Calculated properties

Ba8CoTi3Si8O32 in P4
functional: r2SCAN+U
other spins edge below the valence band top: 0.07 eV
other spins edge above the conduction band bottom: 2.51 eV

orthorhombic perovskite EuRhO3
functional: r2SCAN meta-GGA
other spins edge below the valence band top: 0.13 eV
other spins edge above the conduction band bottom: 0.91 eV

KScPuCl6 in P-31c
functional: r2SCAN+U
other spins edge below the valence band top: 4.52 eV
other spins edge above the conduction band bottom: 0.22 eV

TlPbUCl6 in P-31c
functional: r2SCAN+U
other spins edge below the valence band top: 2.33 eV
other spins edge above the conduction band bottom: 0.04 eV